First-principles data

MoB$_3$ (No. 166); r2SCAN; vibrational Helmholtz energy A$_{vib}$ at 50 K 103 meV per atom; vibrational Helmholtz energy A$_{vib}$ at 100 K 103 meV per atom; vibrational Helmholtz energy A$_{vib}$ at 200 K 99 meV per atom; vibrational Helmholtz energy A$_{vib}$ at 298 K 91 meV per atom; vibrational Helmholtz energy A$_{vib}$ at 600 K 37 meV per atom; vibrational Helmholtz energy A$_{vib}$ at 1000 K -84 meV per atom